DFT results

According to DFT (r2SCAN), Rh2SrO4 (space group Pnma) has a volume of the conventional unit cell of 321.4 Å³ and a number of formula units Z of 4.

According to LAK, AlGaInSb3 (space group P3m1) has a conventional cell volume (Z = 1) of 197.6 Å³.